- ZnTa2S6 (P-31m): r2SCAN+D4 unit cell volume (9 atoms) 185.0 Å³
- Sr₄Ni intermetallic (Cmcm, No. 63): r2SCAN+rVV10 conventional cell volume 869.6 Å³, number of atoms in the cell 20, volume per atom 43.48 Å³
- Cd₂SnSSe₂ (P3̄m1, No. 164): AM05 cell volume (6 atoms) 137.2 Å³
- KInSe₂ (potassium indium selenide) (I4̄m2, No. 119): TPSS cell volume V (Z = 2) 243.3 Å³
- SnZnO2 (P4mm): MACE-MPA-0+D3(BJ) (machine-learned potential) unit-cell volume (Z = 1) 66.02 Å³
- Rb2NiCl5 (I4mm): hybrid DFT (HSE06) cell volume V 494.7 Å³, number of formula units Z 2
- Y₂CoPd intermetallic (P4/mmm, No. 123): DFT (r2SCAN) cell volume 81.96 Å³, number of atoms in the cell 4
- RuZrN₂ (ruthenium zirconium nitride) (P6̄m2, No. 187): PW91 unit cell volume 45.08 Å³, number of atoms in the cell 4
- TaW₂Mo₈ intermetallic (C2/m, No. 12): r2SCAN+rVV10 unit cell volume 346.7 Å³, number of atoms in the cell 22, volume per atom 15.76 Å³
- Au₂Cu₂InSb (gold copper indium antimonide) (I4mm, No. 107): DFT (PBEsol) volume of the unit cell 212.9 Å³, number of formula units Z 2, volume per atom 17.74 Å³
- Sr₂CaMg intermetallic (Imm2, No. 44): DFT (r2SCAN) conventional cell volume 349.6 Å³, number of formula units Z 2, volume per atom 43.70 Å³
- Fe₃Co₂Pd intermetallic (P4/mmm, No. 123): DFT (PBEsol) cell volume V 70.43 Å³, number of formula units Z 1
- CsRb₃Mg₂Sn₂ intermetallic (Pm, No. 6): DFT-LDA unit cell volume 320.2 Å³, number of formula units Z 1
- α-ZrSi (Pnma, No. 62): DFT (r2SCAN) unit cell volume (8 atoms) 141.3 Å³
- CaAg₂SiS₄ (I222, No. 23): PET-OMAD-S (machine-learned potential) cell volume V 325.8 Å³, number of formula units Z 2
- SnSiGe₈C₂ (Cm, No. 8): DFT (r2SCAN) conventional cell volume 470.6 Å³, number of formula units Z 2
- SrZrO₃ (strontium zirconium oxide) (P6₃/mmc, No. 194): PET-OMat-S (machine-learned potential) unit-cell volume 453.5 Å³, number of formula units Z 6
- ordered LaAs₀.₅Sb₀.₅ (R3̄m, No. 166): DFT (PBEsol) unit cell volume (hexagonal axes, 12 atoms) 371.2 Å³, volume per atom 30.93 Å³
- BAs (P6₃/mmc, No. 194): rev-vdW-DF2 unit cell volume (Z = 2) 72.80 Å³
- CdHgSTe (R3m, No. 160): DFT (r2SCAN) volume of the conventional unit cell (hexagonal axes) 727.2 Å³, number of atoms in the cell 24
- BaPtO3 (Cmcm): r2SCAN+D3(BJ) cell volume 272.0 Å³, number of formula units Z 4
- Rb₂LiCuCl₆ (rubidium lithium copper chloride) (Fm3̄m, No. 225): DFT (r2SCAN) volume of the unit cell 961.6 Å³, number of atoms in the cell 40
- fcc Ti: DFT (PBE) conventional cell volume 69.36 Å³, number of atoms in the cell 4
- Nb₂CoSi₂ (niobium cobalt silicide) (Immm, No. 71): DFT (PBEsol) (remark: doubtful: it relaxed to a cell whose proportions differ from the given one's by over 8%) unit cell volume (Z = 2) 138.7 Å³
- 3R-MoSe₂: rev-vdW-DF2 cell volume (hexagonal axes, 9 atoms) 189.6 Å³
- Rb₃Cu₈Se₆ (rubidium copper selenide) (C2/m, No. 12): DFT (r2SCAN) volume of the unit cell (34 atoms) 722.2 Å³
- Fe₂In₃GaO₉ (iron indium gallium oxide) (Cmcm, No. 63): r2SCAN+U+rVV10 unit cell volume (60 atoms) 697.8 Å³
- CeAl₂ intermetallic (Fd3̄m, No. 227): vdW-DF-cx cell volume V 493.2 Å³, number of formula units Z 8
- Li₂LuBiS₄ (lithium lutetium bismuth sulfide) (C2/m, No. 12): revPBE volume of the unit cell (16 atoms) 344.3 Å³, volume per atom 21.52 Å³
- KCaI₃ (potassium calcium iodide) (R3̄, No. 148): PET-OMat-S (machine-learned potential) volume of the conventional unit cell (hexagonal axes) 1404 Å³, number of atoms in the cell 30
- Sc2Ru3In (Cmmm): DFT (PBEsol) conventional cell volume (12 atoms) 191.5 Å³, volume per atom 15.96 Å³
- CsRb₃RhO₄ (cesium rubidium rhodium oxide) (Cm, No. 8): DFT (PBEsol) unit cell volume (Z = 2) 390.1 Å³